DFT results

Mo3HfN4 [No. 221] / PET-OMat-S (machine-learned potential) / bulk elastic modulus 325 GPa
CaSrTe2 [No. 166] / r2SCAN / bulk elastic modulus 37 GPa
Al4Pt3Ni3Co2 [No. 6], 1:1 superlattice / EAM (force field) (remark: doubtful: it relaxed to a cell whose proportions differ from the given one's by over 8%) / bulk elastic modulus 146 GPa
Y3Rh2PtZn3 [P-62m] / r2SCAN / bulk elastic modulus 109 GPa
iron monoxide [No. 12] / r²SCAN+U / bulk elastic modulus 159 GPa; vs lab value: FeO (Fm-3m): bulk modulus = 146 GPa (298 K, isothermal, Birch-Murnaghan fit, static compression)
Hf2NbTiN4 [Pmm2] / PBEsol / bulk elastic modulus 290 GPa
barium zinc diphosphate [No. 2] / r2SCAN / bulk elastic modulus 61 GPa
SnNi [No. 194] / r2SCAN / bulk elastic modulus 126 GPa
Bi2Pb2Te2Se3 [No. 164] / r²SCAN+rVV10 / bulk elastic modulus 36 GPa
InMgSrGe2 [No. 119] / r2SCAN / bulk elastic modulus 51 GPa
MnWNb6 [No. 139] / r2SCAN / bulk elastic modulus 168 GPa
Zn4RbP3 [No. 123] / r²SCAN+rVV10 / bulk elastic modulus 46 GPa
AlLa3O6 [No. 36] / r2SCAN / bulk elastic modulus 125 GPa
praseodymium oxysulphide [No. 164] / r2SCAN / bulk elastic modulus 112 GPa
TiSeS [No. 160] / r²SCAN+rVV10 / bulk elastic modulus 36 GPa
SrPdAl [P4/nmm] / r2SCAN / bulk elastic modulus 35 GPa
InZrLu2 [No. 123] / HSE06 / bulk elastic modulus 68 GPa
Pt5Pd2Mn [No. 139] / r2SCAN / bulk elastic modulus 224 GPa
Bi2MgO6 [No. 113] / r2SCAN / bulk elastic modulus 131 GPa
Al2ZnRh4Mg [No. 123] / r2SCAN / bulk elastic modulus 189 GPa
Te2SO7 [No. 31] / r²SCAN+rVV10 / bulk elastic modulus 38 GPa
potassium iron disulfide [No. 15] / r2SCAN / bulk elastic modulus 21 GPa
PtAu2In6 [Immm] / r2SCAN / bulk elastic modulus 85 GPa
WGa12 [Im-3] / r2SCAN (remark: doubtful) / bulk elastic modulus 88 GPa
NiCu2O3 [No. 139] / r2SCAN / bulk elastic modulus 141 GPa
Fe4Mn8Y [No. 8] / r2SCAN / bulk elastic modulus 81 GPa
Zn3HgS4 [No. 186] / r²SCAN+rVV10 / bulk elastic modulus 75 GPa
tricalcium dinitride [No. 12] / r2SCAN / bulk elastic modulus 75 GPa
SnInSb9 [No. 160] / r²SCAN+rVV10 / bulk elastic modulus 41 GPa
HfSb [P213] / r2SCAN / bulk elastic modulus 117 GPa
ZrBiO4 [No. 65] / r2SCAN / bulk elastic modulus 166 GPa
Sc3Ni2B2N3 [No. 139] / r2SCAN / bulk elastic modulus 215 GPa